Simulation summary

| compound | space group | theory | result |
|---|---|---|---|
| KScW2O8 | P-3m1 | r2SCAN+rVV10 | volume of the conventional unit cell (Z = 1) 203.8 Å³ |
| BaPtF₄ | I4/mcm | GGA-PBE | conventional cell volume 437.0 Å³; number of formula units Z 4 |
| simple cubic arsenic | - | GGA-PBE | cell volume V (1 atom) 20.37 Å³ |
| stannite Ag₂CdGeSe₄ | I4̄2m | r2SCAN meta-GGA | unit cell volume (Z = 2) 423.2 Å³ |
| V₃BiSb | R3̄m | GGA-PBE | volume of the conventional unit cell (hexagonal axes, Z = 6) 566.4 Å³ |
| LiAsSe₂ | C2/m | MACE-MPA-0 (machine-learned potential) | volume of the conventional unit cell 373.9 Å³; number of formula units Z 4 |
| Pt₃S₂Se₄ | Cm | DFT-LDA | volume of the conventional unit cell (Z = 2) 329.0 Å³ |
| Rh₃Pd₂B₂ | C2/m | r2SCAN meta-GGA | cell volume (Z = 2) 169.3 Å³; volume per atom 12.09 Å³ |
| InN | F-43m | PET-OMAD-S (machine-learned potential) | unit-cell volume (8 atoms) 124.3 Å³ |
| LaRhGa₅ | P4/mmm | r2SCAN meta-GGA | unit cell volume 136.0 Å³; number of atoms in the cell 7; volume per atom 19.43 Å³ |
| Rb₄HClBr₂ | P2/m | GGA-PBEsol | unit cell volume (Z = 1) 286.0 Å³ |
| LiCu₂Si | Fm3̄m | r2SCAN meta-GGA | unit-cell volume 185.4 Å³; number of atoms in the cell 16 |
| PbSnI₄ | C2/m | r2SCAN+rVV10 | unit cell volume 500.9 Å³; number of atoms in the cell 12 |
| BaAl₄S₇ | Pmn2₁ | r2SCANh | volume of the unit cell (Z = 2) 550.8 Å³ |
| MnFe₂Co₃ | P4/mmm | r2SCAN meta-GGA | unit cell volume (Z = 1) 69.00 Å³ |
| KLiSe | P4/nmm | r2SCAN+rVV10 | unit cell volume 143.5 Å³; number of formula units Z 2 |